Computed values

With r2SCAN+rVV10, we obtain for orthorhombic Br8SnSr3 (space group C222) an E_form of -1.95 eV per atom.
Calculations on RbEuO2 (space group R-3m) with PBEsol yield an E_form of -2.42 eV per atom.
With r2SCAN, we obtain for cubic BaH3Li (space group Pm-3m) an E_form of -0.63 eV per atom.
Calculations on orthorhombic AsAu3Sr2 (space group Fmmm) with r2SCAN yield an E_form of -0.90 eV per atom.
Calculations on tetragonal Cs2NpSe4 (space group I4/mmm) with r2SCAN+rVV10 yield an E_form of -1.29 eV per atom.
Calculations on CsSi2BO6 (space group I41/acd) with r2SCAN yield an E_form of -2.86 eV per atom.
Calculations on spinel ZnGa2O4 (space group Fd-3m) with revPBE yield an E_form of -1.61 eV per atom.
With r2SCAN+U, we obtain for ZnMnF4 (space group C2/c) an E_form of -2.73 eV per atom.
With r2SCAN, we obtain for InAlO2 (space group Pna21) an E_form of -2.25 eV per atom.
Calculations on Au12As (space group R-3) with r2SCAN yield an E_form of 0.07 eV per atom.
With r2SCAN+rVV10, we obtain for orthorhombic BBe2CuS4 (space group Pmn2_1) an E_form of -0.85 eV per atom.
With mBEEF, we obtain for monoclinic As4BGa2In (space group Cm) (remark: doubtful: it includes the strain energy of another functional's geometry) an E_form of -0.16 eV per atom.